[PBE] MgMn₃C in Pm3̄m: net magnetic moment = 6.94 μB per formula unit
[rVV10] Y₂ZnCo₃ in R3̄m (remark: another spin order may be lower): magnetic moment = 2.44 μB/formula unit
[r²SCAN] TiCuGa in P6₃/mmc (remark: the magnetic order is undecided): net moment per formula unit = 0.00 μB
[r²SCAN] ScWC₂ in I4₁/amd: total spin moment = 0.00 μB/formula unit
[r²SCAN] SrCa2In2N4 in Pnnm: magnetic moment per formula unit = 0.00 μB
[r2SCAN+rVV10] Na₈SnO₆ in R3̄: total spin moment = 0.00 μB/formula unit
[HISS] Mn3Cu in Pm-3m (remark: doubtful: the run may have ended in a false, metastable or unconverged electronic or spin state; other calculations of this phase find no net moment): total moment μ_tot = 4.21 μB per formula unit
[r2SCAN+rVV10] CrSCl in Pmmn (remark: the magnetic order is undecided): net magnetic moment = 3.0 μB per formula unit
[r2SCAN+rVV10] rhombohedral BaCeO₃ in R3̄c: total magnetic moment = 0.00 μB per formula unit
[r²SCAN] Li2BaGe in Pmmn: net moment per formula unit = 0.00 μB
[r²SCAN] GdB₃O₆ in P6̄c2: total spin moment per formula unit = 0.00 μB
[PBEsol] Mn₂FeIr₂CoGa₂ in P4̄m2 (remark: another spin order may be lower): magnetic moment per formula unit = 7.10 μB
[r²SCAN] Zr₃Al₂Si in Cmcm: net magnetic moment = 0.00 μB/formula unit
[HSE06] Sn3GeO8 in Immm: total magnetic moment per formula unit = 0.00 μB
[r²SCAN] NaCu7Ga8O16 in P1: total magnetic moment per formula unit = 0.00 μB
[r2SCAN+rVV10] Rb₂Pb₂Ge₂O₇ in P3̄m1: magnetic moment per formula unit = 0.00 μB